Computed values

Formula & Symmetry & Method & Remark & Result \\
\hline
spinel cadmium aluminum selenide & - & r2SCAN shifted to the HSE06 gap & - & direct-transition absorption coefficient α(589 nm) 0.00 per μm; ideal solar cell efficiency for a 0.5 μm thick absorber with direct absorption only 12.4 % \\
amorphous SiO2/LuTc interface & - & DFT-r2SCAN & a learned potential made the glass & gate electrode EWF 3.436 eV; Φ_m,vac (separated metal slab) 2.892 eV; W_sep (unrelaxed) 2.910 J m⁻² \\
Gd3Mg3CuAl2 & P-62m, hexagonal & DFT-r2SCAN & - & Fermi-level density of states 0.42 per eV per atom \\
La2GeSi & Amm2 & DFT-r2SCAN & - & average La Bader charge 1.22 e; average Ge Bader charge -1.27 e; average Si Bader charge -1.18 e \\
ordered Sn0.5Ge0.5S & Pmn21, orthorhombic & r2SCAN+rVV10 & - & shear modulus 23.1 GPa; Young's modulus 55.9 GPa; negative ratio of transverse to axial strain 0.21; ρ 4.67 g cm⁻³; inverse volume compressibility 29.1 GPa; A_U 1.4 \\
Zn4Te3O & P-43m, cubic & rVV10 & - & lowest q = 0 optical phonon frequency ν_opt (minus sign if imaginary) 55.50 cm⁻¹ \\
Cu6ZnSn & P-6m2, hexagonal & DFT-r2SCAN & - & interband ε_2 at 3 eV 8.3; interband ε_2 at 5 eV 6.6 \\
BaMnAl6 & P4/mmm, tetragonal & DFT-HSE06 & doubtful: it relaxed to a cell whose proportions differ from the given one's by over 8% & formation energy from the elements -0.10 eV per atom \\